Simulation summary

| Compound | Space group | Functional | Result |
|---|---|---|---|
| TiNiGeSi | Pmn21, No. 31 | PET-OMat-S (machine-learned potential) | cell volume 111.1 Å³; number of formula units Z 2 |
| MoZr2TiN2 | Amm2 | r2SCAN | cell volume (12 atoms) 169.1 Å³ |